Calculated properties

compound, symmetry, case, functional, result
orthorhombic AcClSe, #62, -, r²SCAN+rVV10, distance to the next valence band 0.09 eV
LiSc2TaO6, P21/c, -, DFT-PBEsol, mean electron effective mass 1.56 m_e
LiLa2AuO2Se2, P-4m2, -, DFT (LDA), mean electron effective mass 0.25 m_e
CaPd2Si, Pnma, -, DFT-r2SCAN, plasma frequency 3.69 eV; rms Fermi velocity 5.01 ×10⁵ m/s; resistivity times mean free path 18.9 ×10⁻¹⁶ Ω m²; lowest plasma frequency 3.34 eV; highest plasma frequency 4.28 eV; resistivity times mean free path along best axis 14.7 ×10⁻¹⁶ Ω m²
tetragonal PdPt9Sc2, #123, -, DFT-r2SCAN, interband ε2 (0.5 eV) 97; interband ε2 (0.75 eV) 65; interband ε2 (1 eV) 43; interband ε2 (1.25 eV) 36; interband ε2 (1.5 eV) 31; interband ε2 (2 eV) 25
Bi replacing N at the interface between In0.25Ga0.75N and the GaN(0001) substrate, -, areal density 2.85 × 10¹⁴ cm⁻², DFT-r2SCAN, "energy relative to the main interface site (in place of N, in the interior of GaN) 0.70 eV; energy relative to the main interface site (in place of N, in the sixth atomic layer of GaN) 0.68 eV; energy relative to the main interface site (in place of N, in the fourth atomic layer of GaN) 0.64 eV; energy relative to the main interface site (in place of N, in the second atomic layer of GaN) 0.52 eV; energy relative to the main interface site (in place of N, in the first atomic layer of In0.25Ga0.75N) 0.00 eV; energy relative to the main interface site (in place of N, in the interior of In0.25Ga0.75N) 0.09 eV"
monoclinic CuRhSe4, #12, -, DFT-r2SCAN, formation energy -0.26 eV/atom
tetragonal Ba2IrPt3Sn4, #115, -, DFT-r2SCAN, states at the Fermi level per eV per atom of its element (Ba 5d) 0.49; states at the Fermi level per eV per atom of its element (Ir 5d) 1.06; states at the Fermi level per eV per atom of its element (Pt 5d) 0.30; states at the Fermi level per eV per atom of its element (Sn 5s) 0.044; states at the Fermi level per eV per atom of its element (Sn 5p) 0.49